Simulation summary

According to r2SCAN, Gd3Mo6SbO24 [No. 1] has a formation energy of -2.48 eV per atom.

According to r2SCAN, Y2Ge2Bi [P4/mbm] has a formation energy of -0.73 eV per atom.

At the PET-OMat-S (machine-learned potential) level, NaAgCaPbCl6 [No. 146] shows a formation energy of -1.68 eV per atom.

According to r2SCAN, Hf4NbIn3 [No. 123] has a formation energy of -0.16 eV per atom.